monoclinic NiFe₅ (space group C2/m, monoclinic), (010) facet, 7.3 Å thin film | PBEsol+DMFT (remark: not the ground state) | long-time d-shell moment in the paramagnet (maximum over sites): 2.430 μ_B | maximum short-time (τ = 0) d-shell moment: 2.703 μ_B
apatite-type Ba₁₀P₆O₂₄S | DFT-r2SCAN | one-dimensional r.m.s. amplitude of vibration of barium atoms at 298 K: 0.102 Å | one-dimensional r.m.s. amplitude of vibration of phosphorus atoms at 298 K: 0.086 Å | one-dimensional r.m.s. amplitude of vibration of oxygen atoms at 298 K: 0.128 Å | one-dimensional r.m.s. amplitude of vibration of sulfur atoms at 298 K: 0.107 Å